Calculated properties

When Zn2Cd2S2SeTe (space group Aem2) is calculated with r2SCAN, the ΔEf is -0.74 eV/atom.
We ran r2SCAN+rVV10 on Sr2PbTeSe2 (space group I4/mmm, tetragonal) and found that its ρ is 5.78 g/cm^3, its decomposition energy ΔEd (compound minus competing phases) is 44 meV per atom and its cohesion energy is 4.19 eV/atom.
We ran r2SCAN on Zr6Co23 (space group Fm-3m) and found that its elastic constant C11 is 264 GPa, its elastic constant C12 is 128 GPa and its elastic constant C44 is 105 GPa.
When DyTaO4 (space group C2/c) (at 600 K) is calculated with r2SCAN, the intragranular κ_lat along the a axis (grain size 100 nm) is 3.1 W/(m K), the lattice thermal conductivity along the b axis within a single 100 nm grain is 2.1 W/(m K) and the phonon thermal conductivity in the c direction inside one 100 nm grain is 3.0 W/(m K).
We ran r2SCAN on Sr2MgGa2 (space group C2/m, monoclinic) and found that its L* (CIELAB colour) is 77, its colour parameter a* is 2, its yellowness (b*) is 0.00 and its CIELAB chroma is 2.
We ran r2SCAN on Sr2Pd6Ge (space group P-3m1, trigonal) and found that its electric field gradient Vzz at Sr is -0.09 ×10²¹ V/m², its Sr quadrupolar asymmetry parameter ηQ is 0.00, its magnitude of the Sr quadrupole coupling constant is 0.652 MHz, its position of the highest-frequency peak in the strontium NQR spectrum is 0.109 MHz, its electric field gradient Vzz at Pd is -8.76 ×10²¹ V/m² and its Pd quadrupolar asymmetry parameter ηQ is 0.18.
When C18H14N4O2 (space group P-1, triclinic) is calculated with r2SCAN+rVV10, the electron m* at 15° relative to [1−1−1] is 0.92 m₀, the me* at 22° from the (100) plane normal is 3.2 m₀ and the electron m* at 17° relative to [11−1] is 8.0 m₀.
When In3Ga4PAs6 (space group R3m, rhombohedral) is calculated with mTASK, the theoretical lowest direct bandgap is 0.769 eV.
When B20 CoSi (space group P213, cubic) (treated as non-magnetic) is calculated with r2SCAN, the volume per atom is 10.5 Å3/atom.
We ran r2SCAN on TlPO3 (space group P21/c, monoclinic) and found that its electron polaron coupling constant α is 4.47, its electron-polaron binding energy Eb is 135 meV, its electron polaron effective mass is 1.8 m₀, its valence-band Fröhlich constant is 11.0 and its averaged LO-phonon energy ELO is 28 meV.
When CdSc2O4 (space group Fd-3m, cubic) is calculated with an optimally tuned hybrid (PBE-based, with a spin-orbit correction), the theoretical smallest vertical gap minus fundamental gap at the optimally tuned hybrid level is 0.00 eV.
When Ni4RuGa5 (space group P4/mmm, tetragonal) is calculated with r2SCAN, the elastic constant C11 is 230 GPa, the elastic constant C12 is 160 GPa, the elastic constant C13 is 158 GPa, the elastic constant C33 is 246 GPa, the elastic constant C44 is 95.4 GPa and the elastic constant C66 is 102 GPa.
When As on Si's site next to As on Si's site in α-quartz SiO2 (space group P3221) is calculated with HSE06 (remark: the host may rearrange around As_Si–As_Si(0)), the metastable ε(+/0) − Ev is 2.68 eV, the metastable donor ionization energy (+/0) is 5.10 eV, the metastable acceptor ionization energy (0/-) is 5.46 eV and the metastable Ec − ε(0/-) is 2.32 eV.
We ran PET-OMAD-S (machine-learned potential) on hcp Ag (space group P63/mmc) (+0.75% shear strain between [11-20] and [0001]) (remark: without LO-TO splitting) and found that its highest phonon wavenumber at q = 0 (without LO–TO splitting) is 171 cm-1.
We ran r2SCAN on Ba8Ca3 (space group C2/m, monoclinic) and found that its shear modulus G is 5.8 GPa, its E is 14.4 GPa, its Poisson's ratio σ is 0.25, its ρ is 3.10 g/cm^3, its hydrostatic bulk modulus is 9.4 GPa and its Ranganathan–Ostoja-Starzewski anisotropy index is 2.9.
When MnPtAsO6 (space group C2/c) is calculated with r2SCAN+U, the magnetic moment per atom is 0.44 μB/atom.